We ran GGA-PBEsol on Mg2Cd2ZnTe5 (R3m) and found that its formation energy is -0.55 eV/atom.

We ran r2SCAN+rVV10 on C12H16N2O4Se (C2) and found that its formation energy is -0.24 eV/atom.

We ran vdW-DF2 on Ba2LiMgAu4Zn4 (C2/m) (remark: doubtful: it includes the strain energy of another functional's geometry) and found that its formation energy is -0.58 eV/atom.

When a configurationally random alloy of Hf0.367Ti0.633S3 (P2_1/m) is calculated with r2SCAN+rVV10, the formation energy is -1.24 eV/atom.